BaTiN₂ in P4/nmm, tetragonal by r²SCAN+rVV10 => compression modulus 117 GPa